First-principles data

r2SCAN+rVV10 run on FrLiMnSe2 (I-4m2) finished: effective mass of conduction electrons within the a–b plane = 0.93 mₑ, effective electron mass in the c direction = 2.3 mₑ
r2SCAN+rVV10 run on RbPmSe2 (R-3m) finished: effective mass of conduction electrons within the a–b plane = 0.47 mₑ, effective electron mass in the c direction = 0.71 mₑ
r2SCAN+rVV10 run on CsBe2SbBr8 (R-3) finished: effective mass of conduction electrons within the a–b plane = 2.7 mₑ, effective electron mass in the c direction = 5.9 mₑ
r2SCAN+rVV10 run on C12H21N2NaS (P-1) finished: conduction-band effective mass along the [101] axis = 11 mₑ, effective electron mass at 30° to the a direction = 42 mₑ
r2SCAN+U run on titanium fluoride (TiF3) (Cmmm) finished: electron effective mass along the a axis = 1.4 mₑ, b-axis electron effective mass = 2.4 mₑ, effective electron mass in the c direction = 24 mₑ
r²SCAN run on lanthanum magnesium hydride (LaMg2H7) (P41212) finished: effective mass of conduction electrons within the a–b plane = 1.2 mₑ, effective electron mass in the c direction = 2.0 mₑ
r²SCAN run on sodium yttrium chromium sulfide (Na4Y3CrS8) (R-3m) finished: effective mass of conduction electrons within the a–b plane = 0.99 mₑ, effective electron mass in the c direction = 1.7 mₑ
r2SCAN+rVV10 run on rubidium lithium rhenium chloride (RbLiReCl6) (P-31c) finished: effective mass of conduction electrons within the a–b plane = 11 mₑ, effective electron mass in the c direction = 32 mₑ